First-principles data

Formula & Space group & Method & Result \\
\hline
Ag2BaGeS4 & I-42m & PBE & volume of the conventional unit cell 388.0 Å³; number of formula units Z 2 \\
cesium barium plutonium oxide Cs2Ba2PuO6 & C2/m & r²SCAN+U & unit cell volume 514.4 Å³; number of atoms in the cell 22 \\